When La$_{2}$RhNiB$_{2}$N$_{2}$ (P$\bar{4}$m2, #115) is calculated with GGA-PBEsol, the conventional cell volume (8 atoms) is 105.1 Å³.

We ran EAM (force field) on Pd$_{6}$Au$_{5}$Ag (P2/m, #10) and found that its cell volume is 189.5 Å³ and its number of atoms in the cell is 12.

When SnSHCl (R3m) is calculated with HSE06+D3(BJ), the unit cell volume (hexagonal axes, 12 atoms) is 203.3 Å³.

When Tl$_{4}$Cd$_{3}$F$_{12}$ (R$\bar{3}$m, #166) is calculated with r²SCAN, the unit cell volume (hexagonal axes) is 1024 Å³ and the number of formula units Z is 3.

We ran r²SCAN on Ti$_{2}$Zn$_{3}$Ge (P6$_{3}$/mmc, #194) and found that its unit cell volume is 178.7 Å³, its number of formula units Z is 2 and its volume per atom is 14.89 Å³.

When wurtzite BAs (P6$_{3}$mc, #186) is calculated with WC, the unit-cell volume (Z = 2) is 54.48 Å³.

We ran r2SCAN+D3(BJ) on As2O5 (P63/mmc) and found that its unit-cell volume (Z = 2) is 223.9 Å³.

We ran r²SCAN on V2Al3 (P4/m) and found that its unit cell volume (Z = 2) is 142.5 Å³ and its volume per atom is 14.25 Å³.

When Pd$_{2}$TiTe$_{2}$ (P$\bar{4}$m2, #115) is calculated with GGA-PBEsol, the unit cell volume (Z = 1) is 114.1 Å³.

When PtCuAl$_{3}$ (P2$_{1}$/m, #11) is calculated with r²SCAN, the cell volume V (10 atoms) is 153.1 Å³ and the volume per atom is 15.31 Å³.

When fcc Cu is calculated with r2SCAN+D4, the volume of the unit cell (4 atoms) is 45.12 Å³.

When LiTlHfCl$_{6}$ (P$\bar{3}$1c, #163) is calculated with r2SCAN+rVV10, the cell volume V is 501.3 Å³ and the number of formula units Z is 2.